DFT results

| Crystal | Space group | Method | Result |
|---|---|---|---|
| La6TeBr8 | R-3 | r²SCAN+rVV10 | unit-cell volume (hexagonal axes, Z = 3) 1456 Å³; volume per atom 32.36 Å³ |
| CuAu-type InCuS2 | - | GGA-PBEsol | unit-cell volume (Z = 1) 83.17 Å³ |